Simulation summary

Cu2NiO4 in C2/c, monoclinic by r²SCAN+U → E_f -0.68 eV atom⁻¹
Cd3Hg2SSe4 in R3m, rhombohedral by SevenNet-l3i5 (machine-learned potential) → E_f -0.46 eV atom⁻¹
TaMoSe4 in Pmma, orthorhombic by rVV10 → E_f -0.65 eV atom⁻¹
Pd5AgZn4 in P4/mmm by HSE06 (remark: doubtful: it includes the strain energy of another functional's geometry) → E_f -0.63 eV atom⁻¹
PtCuF4 in Immm, orthorhombic by PBEsol → E_f -1.18 eV atom⁻¹
Nd2(CN2)S2 in C2/m by r2SCAN → E_f -1.62 eV atom⁻¹
Rb2K2SrCa3Sb4 in Fmm2, orthorhombic by LDA (remark: doubtful: it includes the strain energy of another functional's geometry) → E_f -0.81 eV atom⁻¹
Fe7Co in Pmmm, orthorhombic by OFR2 (remark: doubtful: it includes the strain energy of another functional's geometry) → E_f -0.01 eV atom⁻¹